DFT results

According to optB88-vdW, Pd2ZrSn (Fm-3m) has a unit cell volume (Z = 4) of 291.4 Å³.
According to OFR2, Mg2PdAuAl (C2/c) has a unit cell volume (Z = 4) of 354.2 Å³.
At the DFT (PBE) level, MgZnSSe (P3m1, no. 156) shows a unit cell volume (16 atoms) of 374.0 Å³.
According to BLYP, RbH (R3m, no. 160) has a unit cell volume (hexagonal axes) of 346.8 Å³ and a number of atoms in the cell of 12.
According to DFT (r2SCAN), Tb$_{16}$PdP$_{15}$ (Im$\bar{3}$m, no. 229) has a unit cell volume (Z = 2) of 1482 Å³.
According to DFT (r2SCAN), SrYCu$_{10}$ (Pmmm, no. 47) has a unit cell volume (Z = 1) of 181.1 Å³.
At the r2SCAN+U level, orthorhombic CaFeO$_3$ shows a unit cell volume (20 atoms) of 214.2 Å³ and a volume per atom of 10.71 Å³.
At the r2SCAN+rVV10 level, Al$_3$AsSe$_3$ (R3m, no. 160) shows a unit cell volume (hexagonal axes, Z = 3) of 495.4 Å³.
According to MACE-MPA-0 (machine-learned potential), SrCuTe$_2$ (Cmcm, no. 63) has a unit cell volume (16 atoms) of 522.0 Å³.
At the DFT (PBE) level, PdCuNiSn (F-43m) shows a unit cell volume of 237.3 Å³ and a number of formula units Z of 4.
At the r2SCAN+rVV10 level, La$_3$CI$_5$ (P$\bar{1}$, no. 2) shows a unit cell volume (18 atoms) of 676.1 Å³.
According to r2SCAN+SOC, Ti$_6$PdIn (Pm$\bar{3}$, no. 200) has a unit cell volume (8 atoms) of 135.2 Å³.
At the PET-MAD-S 1.6 (machine-learned potential) level, D022 TiAl$_3$ shows a unit cell volume of 125.2 Å³ and a number of formula units Z of 2.
At the B3LYP level, Ga$_2$Al$_3$PAs$_4$ (R3m, no. 160) shows a unit cell volume (hexagonal axes) of 695.0 Å³ and a number of formula units Z of 3.
At the DFT (LDA) level, rock-salt TiN (Fm-3m) shows a unit cell volume of 72.60 Å³ and a number of atoms in the cell of 8.
At the r2SCAN+U level, K3CrBrF6 (Pbam) shows a unit cell volume (Z = 2) of 412.9 Å³.